Calculated properties

When rhombohedral SnAgNa2Cl6 (R3, rhombohedral) is calculated with r2SCAN+rVV10, the energy above hull (E_hull) is 67 meV/atom, the atomization energy per atom is 3.11 eV atom⁻¹, the total DOS at the Fermi energy is 0.29 per eV per atom, the unenhanced Sommerfeld coefficient γ is 6.8 mJ/(mol K²), the density is 3.24 g cm⁻³ and the formation enthalpy with spin-orbit coupling is -1.426 eV atom⁻¹.
We ran r2SCAN on orthorhombic IrFe3 (Immm, orthorhombic) and found that its energy above hull (E_hull) is 7 meV/atom, its atomization energy per atom is 5.44 eV atom⁻¹, its total DOS at the Fermi energy is 0.38 per eV per atom, its unenhanced Sommerfeld coefficient γ is 3.60 mJ/(mol K²), its density is 11.76 g cm⁻³ and its formation enthalpy with spin-orbit coupling is -0.158 eV atom⁻¹.
When trigonal AlGaBaH2 (P3m1, trigonal) is calculated with r2SCAN, the energy above hull (E_hull) is 0.0 meV/atom, the atomization energy per atom is 3.13 eV atom⁻¹, the total DOS at the Fermi energy is 0.04 per eV per atom, the unenhanced Sommerfeld coefficient γ is 0.55 mJ/(mol K²) and the density is 4.36 g cm⁻³.
We ran r2SCAN on tetragonal Al5FeTi (P4/mmm, tetragonal) and found that its energy above hull (E_hull) is 42 meV/atom, its atomization energy per atom is 4.22 eV atom⁻¹, its total DOS at the Fermi energy is 0.42 per eV per atom, its unenhanced Sommerfeld coefficient γ is 6.86 mJ/(mol K²) and its density is 3.69 g cm⁻³.
When monoclinic In2MgBa6 (C2/m, monoclinic) is calculated with r2SCAN, the energy above hull (E_hull) is 41 meV/atom, the atomization energy per atom is 2.37 eV atom⁻¹, the total DOS at the Fermi energy is 0.44 per eV per atom, the unenhanced Sommerfeld coefficient γ is 9.36 mJ/(mol K²) and the density is 4.11 g cm⁻³.
We ran r2SCAN on Ti4SnGeC2 (P-6m2) and found that its energy above hull (E_hull) is 11 meV/atom, its atomization energy per atom is 5.98 eV atom⁻¹, its total DOS at the Fermi energy is 0.40 per eV per atom, its unenhanced Sommerfeld coefficient γ is 7.52 mJ/(mol K²), its density is 6.00 g cm⁻³ and its formation enthalpy with spin-orbit coupling is -0.839 eV atom⁻¹.
We ran r2SCAN on U2ScB6C3 (P6/mmm) and found that its energy above hull (E_hull) is 0.0 meV/atom, its atomization energy per atom is 6.84 eV atom⁻¹, its total DOS at the Fermi energy is 0.42 per eV per atom, its unenhanced Sommerfeld coefficient γ is 11.9 mJ/(mol K²), its density is 8.16 g cm⁻³ and its formation enthalpy with spin-orbit coupling is -0.603 eV atom⁻¹.
When hexagonal Hg3Ho (P63/mmc, hexagonal) is calculated with r2SCAN (remark: 4f levels left out), the energy above hull (E_hull) is 0.0 meV/atom, the total DOS at the Fermi energy is 0.44 per eV per atom, the unenhanced Sommerfeld coefficient γ is 4.16 mJ/(mol K²), the density is 13.85 g cm⁻³ and the formation enthalpy with spin-orbit coupling is -0.438 eV atom⁻¹.
We ran r2SCAN on orthorhombic CoGd3Ge2 (Pnma, orthorhombic) and found that its energy above hull (E_hull) is 9 meV/atom, its atomization energy per atom is 4.83 eV atom⁻¹, its total DOS at the Fermi energy is 0.40 per eV per atom, its unenhanced Sommerfeld coefficient γ is 5.70 mJ/(mol K²) and its density is 8.16 g cm⁻³.
When La2RhPdGe4 (Amm2) is calculated with r2SCAN, the energy above hull (E_hull) is 3 meV/atom, the atomization energy per atom is 5.02 eV atom⁻¹, the total DOS at the Fermi energy is 0.50 per eV per atom, the unenhanced Sommerfeld coefficient γ is 9.44 mJ/(mol K²) and the density is 7.73 g cm⁻³.
When rhombohedral InRu2CoSc4 (R-3m, rhombohedral) is calculated with r2SCAN, the energy above hull (E_hull) is 65 meV/atom, the atomization energy per atom is 4.97 eV atom⁻¹, the total DOS at the Fermi energy is 0.50 per eV per atom, the unenhanced Sommerfeld coefficient γ is 9.44 mJ/(mol K²) and the density is 6.58 g cm⁻³.
We ran r2SCAN on rhombohedral Zn15Pt2Y2 (R-3m, rhombohedral) and found that its energy above hull (E_hull) is 26 meV/atom, its atomization energy per atom is 2.59 eV atom⁻¹, its total DOS at the Fermi energy is 0.38 per eV per atom, its unenhanced Sommerfeld coefficient γ is 16.9 mJ/(mol K²), its density is 8.70 g cm⁻³ and its formation enthalpy with spin-orbit coupling is -0.390 eV atom⁻¹.
We ran r2SCAN on Mg4Pd7Pt (P-1) and found that its energy above hull (E_hull) is 63 meV/atom, its atomization energy per atom is 3.98 eV atom⁻¹, its total DOS at the Fermi energy is 0.41 per eV per atom, its unenhanced Sommerfeld coefficient γ is 11.6 mJ/(mol K²), its density is 9.26 g cm⁻³ and its formation enthalpy with spin-orbit coupling is -0.532 eV atom⁻¹.
We ran r2SCAN+rVV10 on tetragonal RhMnAsO (P4/nmm, tetragonal) and found that its energy above hull (E_hull) is 125 meV/atom, its atomization energy per atom is 4.91 eV atom⁻¹, its total DOS at the Fermi energy is 0.24 per eV per atom, its unenhanced Sommerfeld coefficient γ is 2.24 mJ/(mol K²) and its density is 6.02 g cm⁻³.
When orthorhombic NH4AuBr3 (Pmc21, orthorhombic) is calculated with r2SCAN+rVV10, the energy above hull (E_hull) is 0.0 meV/atom, the atomization energy per atom is 2.95 eV atom⁻¹, the total DOS at the Fermi energy is 0.06 per eV per atom, the unenhanced Sommerfeld coefficient γ is 1.26 mJ/(mol K²), the density is 4.77 g cm⁻³ and the formation enthalpy with spin-orbit coupling is -0.462 eV atom⁻¹.
When monoclinic NbTiS4 (C2/m, monoclinic) is calculated with r2SCAN+rVV10, the energy above hull (E_hull) is 24 meV/atom, the atomization energy per atom is 5.35 eV atom⁻¹, the total DOS at the Fermi energy is 0.39 per eV per atom, the unenhanced Sommerfeld coefficient γ is 5.52 mJ/(mol K²) and the density is 3.85 g cm⁻³.